rhombohedral Al$_{3}$Au$_{4}$Mg in R3, No. 146 was studied in DFT-r2SCAN, where its total magnetic moment equals 0.00 μB per formula unit.
Within DFT-PBE, cubic Al$_{2}$Fe$_{3}$Si$_{3}$O$_{12}$ in Ia$\bar{3}$d, No. 230 is found to have a total magnetic moment of 4.0 μB per formula unit.
Within r2SCAN+U, tetragonal Fe$_{2}$LiOF$_{5}$ in I4$_{1}$md, No. 109 is found to have a total magnetic moment of 0.00 μB per formula unit.
Within DFT-HSE06, two-layer pseudowollastonite (calcium metasilicate) is found to have a total magnetic moment of 0.00 μB per formula unit.
Y2TaC2 in P-3m1 was studied in r2SCAN+D4, where its total magnetic moment equals 0.2 μB per formula unit.
monoclinic MnBiO$_{2}$F$_{2}$ in C2/c, No. 15 was studied in r2SCAN+rVV10 (remark: the magnetic order is undecided), where its total magnetic moment equals 0.00 μB per formula unit.
monoclinic ZnMn$_{2}$CdTe$_{4}$ in Cm, No. 8 was studied in DFT-PBEsol (remark: another spin order may be lower), where its total magnetic moment equals 10.0 μB per formula unit.
monoclinic NpLi$_{2}$Na$_{2}$O$_{5}$ in Cm, No. 8 was studied in PBEsol+SOC (remark: another spin order may be lower), where its total magnetic moment equals 0.81 μB per formula unit.
Within DFT (LDA), orthorhombic MnPSiO in Pmc2$_{1}$, No. 26 (remark: other calculations of this phase find no net moment) is found to have a total magnetic moment of 3.59 μB per formula unit.
Within r2SCAN+rVV10, rhombohedral InLaS$_{2}$ in R$\bar{3}$m, No. 166 is found to have a total magnetic moment of 0.00 μB per formula unit.
NaUCl6 in C2/m was studied in r2SCAN+rVV10, where its total magnetic moment equals 1.00 μB per formula unit.
tetragonal InPd$_{2}$Zr$_{2}$Sb in I$\bar{4}$2d, No. 122 was studied in vdW-DF3-opt2, where its total magnetic moment equals 0.00 μB per formula unit.
cubic RuTi$_{3}$ in Fm$\bar{3}$m, No. 225 was studied in DFT-PBEsol, where its total magnetic moment equals 0.00 μB per formula unit.
Within DFT-r2SCAN, orthorhombic AgPd$_{12}$Ca$_{3}$ in Pmmm, No. 47 is found to have a total magnetic moment of 0.00 μB per formula unit.
orthorhombic Ga$_{8}$AsP$_{7}$Se$_{32}$ in I222, No. 23 was studied in optB86b-vdW, where its total magnetic moment equals 0.00 μB per formula unit.
Within DFT-r2SCAN, tetragonal GaInNi$_{6}$ in P4/mmm, No. 123 (remark: another spin order may be lower) is found to have a total magnetic moment of 1.73 μB per formula unit.